Simulation summary

| formula | symmetry | functional | remark | result |
|---|---|---|---|---|
| Mn4C | Pm-3m | HSE | doubtful | cell volume V (Z = 1) 72.99 Å³; volume per atom 14.60 Å³ |
| Rh3Si | I4/mcm | r2SCAN+SOC | - | cell volume V (Z = 4) 213.4 Å³ |
| KCuCrSe3 | Cmcm | GGA-PBE | - | cell volume V 554.2 Å³; number of atoms in the cell 24; volume per atom 23.09 Å³ |
| L12 Mn3Ge | - | r2SCAN+rVV10 | - | cell volume V 53.71 Å³; number of formula units Z 1; volume per atom 13.43 Å³ |